Computed values

When monoclinic PaTiBr₆ (C2/m, #12) is calculated with r²SCAN+U+rVV10, the cell volume V (Z = 2) is 510.4 Å³.

We ran r²SCAN+D3(BJ) on cubic LaAu₄Zn (F-43m, #216) and found that its cell volume V is 483.4 Å³ and its number of formula units Z is 4.

We ran MACE-MPA-0 (machine-learned potential) on CoPdSi2 (P21) and found that its cell volume V is 98.81 Å³, its number of atoms in the cell is 8 and its volume per atom is 12.35 Å³.

When monoclinic TaNbC (Pm, #6) is calculated with PBE, the cell volume V is 168.8 Å³, the number of formula units Z is 4 and the volume per atom is 14.07 Å³.

We ran PBE on tetragonal TaZr₂NbO₈ (P-4m2, #115) and found that its cell volume V is 133.8 Å³ and its number of formula units Z is 1.

When orthorhombic silicon nitride imide (Cmc2₁, #36) is calculated with r2SCAN, the cell volume V is 240.2 Å³, the number of formula units Z is 4 and the volume per atom is 10.01 Å³.

When tetragonal TaGa₂Al (I4/mmm, #139) is calculated with r²SCAN+SOC, the cell volume V (Z = 2) is 123.7 Å³.

We ran r2SCAN on HgGaAlSeTe3 (P1) and found that its cell volume V (7 atoms) is 218.8 Å³.

We ran r2SCAN on orthorhombic V₂Mn₃Si₂ (Immm, #71) and found that its cell volume V is 190.8 Å³, its number of formula units Z is 2 and its volume per atom is 13.63 Å³.

We ran PBE+D3(BJ) on hexagonal antimony (P6₃/mmc, #194) and found that its cell volume V (2 atoms) is 52.31 Å³.

When hexagonal Nb₂Mn₃Au (P6₃/mmc, #194) is calculated with HSE06, the cell volume V is 167.8 Å³, the number of atoms in the cell is 12 and the volume per atom is 13.99 Å³.

When Al6MoO12 (R-3) is calculated with MACE-MPA-0+D3(BJ) (machine-learned potential), the cell volume V (hexagonal axes, 57 atoms) is 521.2 Å³.